[r2SCAN+rVV10] cubic La₃AuO (space group Pm3̄m): E_form = -1.5 eV/atom
[HSE06 + spin-orbit coupling] orthorhombic K₃NO₄ (space group Pnma), holes (remark: The holes are so heavy that they may hop rather than move in bands, which the calculation assumes): Seebeck coefficient at room temperature and a carrier concentration of 1e+18 cm⁻³ = 828 μV/K, Seebeck coefficient at room temperature and a carrier concentration of 1e+19 cm⁻³ = 629 μV/K, Seebeck coefficient at room temperature and a carrier concentration of 1e+20 cm⁻³ = 431 μV/K, Seebeck coefficient at room temperature and a carrier concentration of 1e+21 cm⁻³ = 230 μV/K
[r2SCAN+rVV10] ZrO₂-Bi₂O₃-TiO₂-HfO₂ glass (17.7 mol% TiO₂, 10.5 mol% Bi₂O₃ and 7.7 mol% HfO₂, balance ZrO₂) (remark: a learned potential made the glass): mass per unit volume = 6.23 g/cm³
[r2SCAN+rVV10] C17H10F5FeNO (space group P21), 57Fe Mössbauer spectrum: Fe IS vs. α-Fe = 0.41 mm/s, QS(Fe) = 1.93 mm/s, V_zz at the Fe nucleus = 11.3 ×10²¹ V/m², Fe-site field-gradient asymmetry parameter = 0.37
[MACE-MPA-0 (machine-learned potential)] L12 Ni₃In, -2.4% uniaxial strain parallel to [001]: E_strain = 2.791 meV/atom, uniaxial stress (+ tensile, − compressive) = -2.705 GPa
[r2SCAN+U] monoclinic MnSO₄ (space group C2/c): abs(C_Q) for S = 1.55 MHz, maximum sulfur nuclear quadrupole resonance (NQR) frequency = 0.865 MHz
[DFT-HSE06] monoclinic K₂Cd₂TeSe₂ (space group C2/m): calculated energy band gap = 1.1 eV
[DFT-r2SCAN] trigonal Pt₃Zn₂Ga (space group P3̄m1): λ at the reflectance dip = 420 nm, dip reflectance = 36 %
[DFT-r2SCAN] InZrS2 (space group R3m): bare intraband plasma frequency ħω_p = 3.68 eV, minimum Drude plasma frequency over polarization directions = 1.68 eV, energy of the lowest plasmon mode = 1.89 eV, energy width of the transparent range above the plasmon = 0.00 eV, α_s (opaque sample) = 55 %, luminous transmittance of a 10 nm thick film = 64 %
[r2SCAN+rVV10] rhombohedral TlI₃ (space group R3̄m): m_e* (DOS) = 1.1 m₀, 300 K effective density of conduction-band states N_C = 2.7e+19 cm^-3, ΔE to next CB = 3.29 eV, hole eff. mass = 0.66 m₀, effective hole mass for density of states calculations = 3.2 m₀, N_v at room temperature = 1.4e+20 cm^-3
[r2SCAN+U shifted to the HSE06 gap] PrVO3 (space group P21/c): long-wavelength refractive index = 2.21, electronic contribution to the dielectric constant = 4.90, refractive index at 589 nm = 2.32, birefringence in the long-wavelength limit = 0.093, birefringence (λ = 589 nm) = 0.135, V-number = 11
[r2SCAN shifted to the HSE06 gap + spin-orbit coupling] PbIF (space group P4/nmm): long-wavelength refractive index = 2.43, electronic contribution to the dielectric constant = 5.89, refractive index at 589 nm = 2.63, birefringence in the long-wavelength limit = 0.322, birefringence (λ = 589 nm) = 0.435, threshold energy for direct absorption of 1 per micrometer = 2.86 eV
[the Boltzmann equation for a metal (on r2SCAN's electron-phonon coupling, with PBEsol's spin-orbit correction)] orthorhombic CaPtIn (space group Pnma): electron λ_mfp(300 K) = 9.1 nm, phonon-limited electrical resistivity at room temperature (r2SCAN, including any spin-orbit correction) = 22.21 μΩ·cm, r2SCAN square-wire resistivity ρ (w = 8 nm, T = 300 K, any SOC correction included) = 26.3 μΩ·cm, Drude relaxation time at room temperature (r2SCAN, with any spin-orbit correction) = 14.0 fs, maximum-to-minimum directional resistivity ratio from r2SCAN with any spin-orbit coupling correction = 1.86, phonon-limited resistivity at room temperature along the most conductive direction (r2SCAN, with any spin-orbit correction) = 15.61 μΩ·cm
[DFT-r2SCAN] Ba7Ti2Nb4O21 (space group R-3m), at 600 K: phonon thermal conductivity = 2.0 W/(m·K), lattice thermal conductivity κ_pure of isotopically pure material = 2.0 W/(m·K), phonon thermal conductivity for a grain size of 100 nm = 1.8 W/(m·K), lattice thermal diffusivity (D_lat) = 0.71 mm²/s, C_V per unit volume = 2.77 MJ/(m³ K), heat-capacity-weighted mean anharmonic linewidth relative to frequency (%) = 5.4
[optB88-vdW] CrNiAuPd (space group Pmmm): N(E) within ~0.4 eV of E_F = 0.999 states/eV per atom, near-E_F spin polarization = 73.93 %, largest atomic spin magnetic moment = 2.996 μB
[DFT-r2SCAN] hexagonal Ir₁₂In₂Si₇ (space group P6̄): average volume per atom = 15 Å³ per atom
[DFT-r2SCAN] orthorhombic VW₂Ir₃ (space group Pmmm): average volume per atom = 14 Å³ per atom
[PET-OMat-S+D3(BJ) (machine-learned potential)] gray As, sheet, 3 monolayers: cleavage energy E_cl = 0.8 J/m2
[DFT-r2SCAN] hexagonal Sc₃CoIn₃Sn₂ (space group P6̄2m): E_form = -0.4 eV/atom
[r2SCAN+rVV10] triclinic C₁₀H₄N₂S₂ (space group P1̄): E_above_hull = 333 meV/atom, E_coh = 5.47 eV/atom, theoretical density = 1.64 g/cm³
[r2SCAN+rVV10] trigonal NaMn₃S₆ (space group P3̄m1): magnetic moment per atom = 1.0 μ_B/atom
[r2SCAN+rVV10] tetragonal AgAlGeSe₄ (space group I4̄): specific heat capacity at constant volume c_V (T = 298 K) = 0.310 J/g·K
[DFT-r2SCAN] rhombohedral Ba₃Sb₂O₈ (space group R3̄m), same cell size and shape as Ba₃As₂O₈: mean nearest-neighbour (NN) spacing = 2.021 Å, mean distance d_avg of the 4 nearest atoms from the Sb site = 1.859 Å
[DFT-r2SCAN] tetragonal SrBi₂O₄ (space group I4₁): hole eff. mass (ab plane) = 1.9 m₀, hole effective mass along the c axis = 12 m₀
[r2SCAN+rVV10] hexagonal CsGdTeS (space group P6̄m2): E_above_hull = 33 meV/atom, E_coh = 4.52 eV/atom, theoretical density = 5.51 g/cm³, formation enthalpy with spin-orbit coupling = -1.857 eV/atom
[DFT-r2SCAN] cubic PoO₂ (space group Fm3̄m): magnetic moment per atom = 0.0 μ_B/atom
[DFT-PBEsol] Sr4Sb2O (space group I4mm), +2% uniaxial strain along [001], other dimensions held: mean nearest-neighbour (NN) spacing = 2.858 Å, smallest first-neighbour distance of oxygen = 2.472 Å, d_max from O to its first coordination shell = 2.592 Å
[r2SCAN+U and HSE06] V2O3 (space group P-1): frequency of the strongest IR mode = 478 cm-1, maximum IR mode intensity = 1339 km/mol, infrared intensity sum = 4769 km/mol, wavenumber of the highest-lying longitudinal polar phonon = 731 cm-1
[DFT-r2SCAN] tetragonal Sc₄Ge₂O (space group I4/mmm): Ge magnetic moment = -0.04 μB
[DFT-r2SCAN] tetragonal PrSF (space group P4/nmm): static dielectric constant = 15
[DFT-r2SCAN] tetragonal ZrPdGe₂ (space group P4/nmm) (remark: doubtful): N(E) within ~0.2 eV of E_F = 0.542 states/eV per atom
[DFT-r2SCAN] hexagonal Nd₃MnAlS₇(112̄0) (space group P6₃), Nd termination above NdS₂ (remark: 4f levels left out): filled surface-state position with respect to the VB maximum = 0.14 eV, direction-averaged surface stress (tensile positive) = 0.2 N/m